Computed values

compound	symmetry	functional	remark	result
Ag5PdAl9	R3	PET-MAD-S 1.6 (machine-learned potential)	-	cell volume (hexagonal axes, 45 atoms) 781.7 Å³
HfNb2Pd15Si3	Cmmm	DFT (r2SCAN)	-	cell volume 645.6 Å³; number of atoms in the cell 42
Hg3ZnSe4	I-42m	DFT (r2SCAN)	-	cell volume 442.3 Å³; number of formula units Z 2
Cs2Pt3Se4	Fmmm	MACE-MPA-0 (machine-learned potential)	-	cell volume (36 atoms) 1126 Å³
TaNbSb2	C2	DFT (PBEsol)	-	cell volume 502.4 Å³; number of formula units Z 6
Sr2MnReO6	Fm-3m	DFT (PBEsol)	doubtful	cell volume 472.3 Å³; number of atoms in the cell 40; volume per atom 11.81 Å³
K2Au2ZrTe4	C222	revTPSS	-	cell volume 584.7 Å³; number of formula units Z 2
Li2TiCl6	C2/m	r2SCAN+rVV10	-	cell volume 379.6 Å³; number of atoms in the cell 18